{"compound": "orthorhombic Bi2Ca2O7", "space_group": "#74", "method": "DFT-r2SCAN", "bulk modulus [GPa]": 121}